First-principles data

| Crystal | Symmetry | Method | Remark | Result |
|---|---|---|---|---|
| Sc2ZrTiAg8 | I4/mmm | HSEsol | - | unit-cell volume (24 atoms) 427.1 Å³ |
| Hg7Al | Fm-3m | SG4 | - | unit-cell volume (Z = 4) 706.6 Å³ |
| tantalum vanadium oxide TaVO$_{5}$ | P2/m | DFT (PBE) | doubtful: it relaxed to a cell whose proportions differ from the given one's by over 8% | unit-cell volume (Z = 2) 224.3 Å³ |
| SrTa2O6 | P4/mmm | mBEEF | - | unit-cell volume (9 atoms) 122.9 Å³; volume per atom 13.66 Å³ |
| tungsten zirconium silicide W$_{3}$ZrSi$_{5}$ | Cm | DFT (r2SCAN) | - | unit-cell volume (Z = 2) 269.5 Å³ |
| Sr$_{3}$PdZn$_{3}$ intermetallic | C2/m | DFT (r2SCAN) | - | unit-cell volume 770.0 Å³; number of formula units Z 4; volume per atom 27.50 Å³ |
| RhCo$_{2}$Ir$_{9}$ intermetallic | P4/mmm | DFT (r2SCAN) | - | unit-cell volume 163.6 Å³; number of atoms in the cell 12; volume per atom 13.63 Å³ |
| CuFe2O2(PO4)2 | P21/c | r²SCAN+U | - | unit-cell volume 338.1 Å³; number of formula units Z 2; volume per atom 11.27 Å³ |
| AlSbO$_{4}$ | Cmcm | SevenNet-l3i5 (machine-learned potential) | - | unit-cell volume (24 atoms) 284.7 Å³ |
| rubidium iron titanium oxide RbFeTi$_{2}$O$_{6}$ | Immm | DFT (r2SCAN) | - | unit-cell volume (Z = 4) 558.0 Å³ |
| CrCo$_{3}$ intermetallic | Pm$\bar{3}$m | DFT (PBEsol) | - | unit-cell volume 40.36 Å³; number of atoms in the cell 4 |
| TiIn$_{3}$ intermetallic | I4/mmm | DFT (PBEsol) | - | unit-cell volume (8 atoms) 164.1 Å³; volume per atom 20.52 Å³ |
| ZnIn4As4S | R3m | DFT (r2SCAN) | - | unit-cell volume (hexagonal axes) 807.2 Å³; number of atoms in the cell 30; volume per atom 26.91 Å³ |
| Al$_{4}$TeSe$_{2}$S | P3m1 | SevenNet-l3i5+D3(BJ) (machine-learned potential) | - | unit-cell volume 206.0 Å³; number of formula units Z 1; volume per atom 25.75 Å³ |
| cesium silver aluminum fluoride Cs$_{2}$AgAlF$_{6}$ | Fm$\bar{3}$m | r²SCAN+rVV10 | - | unit-cell volume (40 atoms) 643.2 Å³ |
| GeGaSbSe | P3m1 | BLYP+D3 | doubtful: it relaxed to a cell whose proportions differ from the given one's by over 8% | unit-cell volume 115.5 Å³; number of formula units Z 1 |
| Pd4Pt2Ge3 | Amm2 | vdW-DF2 | - | unit-cell volume 314.1 Å³; number of formula units Z 2; volume per atom 17.45 Å³ |
| SnGeSi4O12 | C2 | SevenNet-0 (machine-learned potential) | - | unit-cell volume 515.2 Å³; number of formula units Z 2; volume per atom 14.31 Å³ |
| CsCl-type CoSi | Pm$\bar{3}$m | DFT (PBE) | - | unit-cell volume 21.78 Å³; number of atoms in the cell 2 |
| CsCl-type RhZr | - | r²SCAN+rVV10 | - | unit-cell volume (Z = 1) 34.96 Å³; volume per atom 17.48 Å³ |
| iron sulfide FeS | P4$_{2}$/mnm | DFT (r2SCAN) | - | unit-cell volume 150.7 Å³; number of atoms in the cell 8 |
| C$_{28}$H$_{37}$N$_{3}$O$_{9}$ | P1 | r²SCAN+rVV10 | - | unit-cell volume 634.5 Å³; number of formula units Z 1 |
| TiSi$_{2}$O$_{6}$ | C222 | MACE-MPA-0 (machine-learned potential) | - | unit-cell volume 286.7 Å³; number of atoms in the cell 18; volume per atom 15.93 Å³ |
| WSeS | C2/m | HSE06+D3 | - | unit-cell volume 229.0 Å³; number of atoms in the cell 12 |
| tungsten vanadium sulfide W$_{3}$VS$_{8}$ | Pmm2 | PBE+D3(BJ) | - | unit-cell volume (12 atoms) 205.2 Å³ |
| tetragonal In6AlGaAs6P2 | I4/mmm | DFT (r2SCAN) | - | unit-cell volume (32 atoms) 685.5 Å³ |
| AgAu$_{2}$Cu$_{9}$ intermetallic | P$\bar{3}$m1 | DFT (PBEsol) | - | unit-cell volume (12 atoms) 153.2 Å³ |
| silver nickel sulfide AgNiS$_{4}$ | P2/c | DFT (r2SCAN) | - | unit-cell volume (Z = 2) 225.6 Å³; volume per atom 18.80 Å³ |
| PbSnO3 | Amm2 | SevenNet-0 (machine-learned potential) | - | unit-cell volume (Z = 2) 143.4 Å³ |
| lanthanum iridium silicide LaIrSi$_{3}$ | I4mm | DFT (r2SCAN) | - | unit-cell volume 181.5 Å³; number of formula units Z 2 |
| HfZr2Pt3Zn3 | Amm2 | hybrid DFT (HSE06) | - | unit-cell volume 312.3 Å³; number of formula units Z 2; volume per atom 17.35 Å³ |
| indium telluride In$_{2}$Te$_{3}$ | Imm2 | revPBE+D3 | - | unit-cell volume 345.4 Å³; number of formula units Z 2 |